Simulation summary

Sr$_{3}$RuO$_{6}$ [#148], at 600 kelvin; r²SCAN; lattice contribution to the thermal conductivity along a within one grain of size 100 nm 2.1 W m-1 K-1; single-grain lattice thermal conductivity κ$_{l}$ (b axis, 100 nm grain) 2.1 W m-1 K-1; lattice thermal conductivity along the c axis within a single 100 nm grain 1.7 W m-1 K-1